First-principles data

HSE06+D3(BJ) run on At2I (space group C2) finished: theoretical band gap = 1.43 eV
r2SCAN+U run on Co6OF11 (space group Cm) finished: elastic constant (C11) = 206 GPa, elastic constant (C12) = 60.5 GPa, elastic constant (C13) = 114 GPa, elastic constant (C22) = 207 GPa, elastic constant (C23) = 62.1 GPa, elastic constant (C33) = 202 GPa
MACE-MPA-0 (machine-learned potential) run on PtAg3 (space group C2/m) finished: shear modulus (Hill average) = 37.43 GPa, Young's modulus (Hill average) = 101.2 GPa, Poisson's ratio (Hill average) = 0.352, longitudinal speed of sound in a polycrystal = 3.613 km/s, transverse speed of sound in a polycrystal = 1.727 km/s, elastic Debye temperature = 224.2 K
r²SCAN run on C6H6S6 (space group P2_1/c) finished: r2SCAN gap without the coupling = 2.51 eV